First-principles data

Within DFT (r2SCAN), Sr2Rh6P5 (space group I4/mmm, No. 139) is found to have an abs. cross section per particle volume (small sphere in water, 400–700 nm) of 20 μm²/μm³ and an abs. cross section per particle volume (small sphere in water, 700–1350 nm) of 6.7 μm²/μm³. Within DFT (r2SCAN), Ca2ScRh5Ge2 (space group P4/mbm, No. 127) is found to have an abs. cross section per particle volume (small sphere in water, 400–700 nm) of 22 μm²/μm³ and an abs. cross section per particle volume (small sphere in water, 700–1350 nm) of 6.6 μm²/μm³. Within r2SCAN+rVV10, BaPdP2 (space group Amm2, No. 38) is found to have an abs. cross section per particle volume (small sphere in water, 400–700 nm) of 13 μm²/μm³ and an abs. cross section per particle volume (small sphere in water, 700–1350 nm) of 12 μm²/μm³. Within DFT (r2SCAN), LaAuAl (space group Pnma) is found to have an abs. cross section per particle volume (small sphere in water, 400–700 nm) of 19 μm²/μm³ and an abs. cross section per particle volume (small sphere in water, 700–1350 nm) of 5.9 μm²/μm³.